First-principles data

r2SCAN meta-GGA predicts that montebrasite (LiAlPO5H) has a highest phonon frequency of 3573 cm-1, a highest longitudinal phonon frequency at gamma of 3573 cm-1, a mean phonon frequency of 655 cm-1, a Debye temperature of the mean phonon frequency of 1257 K, a widest phonon gap of 2307 cm-1 and a zero point energy of 121.8 meV/atom. HSE06 hybrid DFT predicts that GaAuTe2 [Pna21] has a calculated band gap of 0.46 eV. r2SCAN meta-GGA predicts that Zn6Ba5 [Cmmm] has a states at the Fermi level per eV per atom of its element (Ba 5d) of 1.34 and a states at the Fermi level per eV per atom of its element (Zn 3d) of 0.007. r2SCAN and r2SCAN+rVV10 predicts that AlAsS4 [I222] (remark: signs depend on the cell's orientation) has a Pockels coefficient (r41) of -2.99 pm/V, a Pockels coefficient (r52) of -2.42 pm/V and a Pockels coefficient (r63) of -2.32 pm/V. r2SCAN meta-GGA predicts that Zr2CN [P4/mmm] has a width of hyperbolic range of 0.00 eV and a mean interband ε2 from 800 to 2500 nm of 12. HSE06 hybrid DFT predicts that TaV5 [P-3m1] has a formation energy of 0.04 eV/atom. r2SCAN meta-GGA predicts that SnIn7Mg4 [P-1] has an elastic constant (C45) of -0.1 GPa, an elastic constant (C46) of 0.3 GPa and an elastic constant (C56) of -1.9 GPa. r2SCAN meta-GGA gives Sn2Mg5 [Ibam] a colour CIELAB (L*) of 87, a colour CIELAB (a*) of -1, a colour CIELAB (b*) of -1 and a colour CIELAB (C*) of 1. r2SCAN meta-GGA gives Al4Li9 [C2/m] an elastic constant (C46) of 5.2 GPa. HSE06 hybrid DFT predicts that InAlO3 [R3m] (at 3 GPa) has a calculated smallest direct gap of 4.278 eV. r2SCAN meta-GGA gives BiCaO3 [R3] (at 600 kelvin) a lattice thermal conductivity of 1.9 W/(m K), an isotopically pure lattice thermal conductivity of 1.9 W/(m K), a lattice thermal conductivity in 100 nm grains of 1.6 W/(m K), a lattice thermal diffusivity of 0.73 mm²/s, an isochoric heat capacity of 2.66 MJ/(m³ K) and a heat capacity weighted anharmonic linewidth percent of frequency of 6.9. r2SCAN+SOC gives FeCoGeSi [P21] a spin magnetisation of 0.34 T. r2SCAN+U gives Sr3Cr2HfO9 [C2] an elastic constant (C44) of 116 GPa, an elastic constant (C55) of 111 GPa, an elastic constant (C66) of 111 GPa, an elastic constant (C15) of 6.6 GPa, an elastic constant (C25) of -0.4 GPa and an elastic constant (C35) of 2.1 GPa. r2SCAN meta-GGA gives Cr3RbS5 [C2/m] (at 300 kelvin) a lattice thermal conductivity of 6.1 W/(m K), an isotopically pure lattice thermal conductivity of 6.2 W/(m K), a lattice thermal conductivity in 100 nm grains of 4.2 W/(m K), a lattice thermal diffusivity of 3.2 mm²/s, an isochoric heat capacity of 1.89 MJ/(m³ K) and a heat capacity weighted anharmonic linewidth percent of frequency of 0.83. r2SCAN+rVV10 predicts that UPaK2S6 [P4/mmm] has a magnetic moment of 0.00 μB/atom. r2SCAN meta-GGA predicts that a random solid solution of Ca3Ge0.381Sn0.619O [Pm-3m] has a volume of 21.8 Å³/atom. DSH predicts that MgZnSeTe [R3m] (+1.6% biaxial strain in the (0001) plane, other dimensions held) has a calculated band gap of 2.78 eV. r2SCAN meta-GGA predicts that Cu4TlSe3 [P4/mmm] has a wavelength (dip in reflectance) of 510 nm and a reflectance (dip in reflectance) of 29 %. HSE06+SOC predicts that holes in SbAsTe3 [C2/m] has a highest power factor over relaxation time (with a coefficient of at least 100 microvolt per K, 300 K) of 6.6 ×10¹⁰ W/(m K² s) and a highest power factor over relaxation time (with a coefficient of at least 100 microvolt per K, 600 K) of 33 ×10¹⁰ W/(m K² s). r2SCAN meta-GGA predicts that Ti2ScO5 [C2/c] has a volume of 11.1 Å³/atom. r2SCAN meta-GGA gives LaMoO4Cl (lanthanum chloromolybdate) [P21/c] an electrons per atom (filled shells, O 2p) of 4.7, a band centre from the valence band top (filled shells, O 2p) of -2.42 eV, an electrons per atom (filled shells, Cl 3p) of 5.4 and a band centre from the valence band top (filled shells, Cl 3p) of -1.17 eV. r2SCAN+rVV10 predicts that Tl2YAcSe4 [P2/m] has a volume of 31.2 Å³/atom. r2SCAN meta-GGA predicts that Al2GaLa8 [C2/m] has a bulk modulus of 38 GPa. WC predicts that BaKAs [F-43m] has a lowest optical phonon at the zone centre (negative if imaginary) of 106.2 cm⁻¹. r2SCAN meta-GGA predicts that HfNiPtCu [I-4m2] has a reflectance (450 nm) of 53 %, a reflectance (550 nm) of 53 %, a reflectance (633 nm) of 53 % and a reflectance (650 nm) of 54 %. r2SCAN meta-GGA predicts that HgCaLi2Cl6 [R3] has an electrons per atom (filled shells, Hg 5d) of 10, a band centre from the valence band top (filled shells, Hg 5d) of -4.92 eV, an electrons per atom (filled shells, Cl 3p) of 5.7 and a band centre from the valence band top (filled shells, Cl 3p) of -1.33 eV. r2SCAN+rVV10 with HSE06 band edges gives P63mc CdS(10-10) on R-3m RbPrSe2(10-14) (remark: 4f levels left out) a valence offset (film less substrate) of -0.611 eV and a conduction offset (film less substrate) of -0.934 eV. DFT (PBEsol) predicts that Ca3Zn [P4/mmm] has a formation energy of -0.11 eV/atom. r2SCAN meta-GGA gives MnCa2S3 [Pnma] a bulk modulus of 55 GPa. HSE06 hybrid DFT gives SnGe4SiN8 [R3m] a calculated smallest direct gap of 2.834 eV. r2SCAN+rVV10 with HSE06 band edges gives bromine incorporated on the selenium sublattice in InGeSe [R-3m] (growth conditions most conducive to defect formation) a formation energy with Fermi level in mid gap of 0.60 eV. r2SCAN+rVV10 predicts that P42/nmc HfO2(001) on P42/mcm AgTaF6(001) has a work of separation of 0.80 J/m², a shortest distance across of 2.21 Å and an interface dipole of 0.93 eV.